r2SCAN+rVV10 predicts that La2Sn3Bi3 (Pmmm) has an electric field gradient (EFG) V_zz at lanthanum nuclei of -2.55 ×10²¹ V/m², an EFG asymmetry parameter η at the La site of 0.47, a La quadrupolar coupling constant C_Q (absolute value) of 12.7 MHz and a maximum lanthanum nuclear quadrupole resonance (NQR) frequency of 2.66 MHz.
r2SCAN+rVV10 shifted to the HSE06 gap gives monoclinic ordered SnSe0.75S0.25 (Pm, monoclinic) a long-wavelength refractive index of 3.76, an optical permittivity ε_opt of 14.2, a refractive index at 589 nm of 5.25, a static electronic birefringence of 0.188, a birefringence at a wavelength of 589 nm of 0.777 and an energy at which direct absorption first reaches 1 per micrometre of 1.44 eV.
DFT-r2SCAN gives trigonal KCdAu3(CN)6 (P312, trigonal) an EFG asymmetry parameter η at the C site of 0.04, an electric field gradient (EFG) V_zz at nitrogen nuclei of -6.39 ×10²¹ V/m², an EFG asymmetry parameter η at the N site of 0.04, a N quadrupolar coupling constant C_Q (absolute value) of 3.16 MHz and a maximum nitrogen nuclear quadrupole resonance (NQR) frequency of 2.40 MHz.
DFT-r2SCAN gives tetragonal UAsSe (P4/nmm, tetragonal) an enthalpy of formation of -1.34 eV atom⁻¹.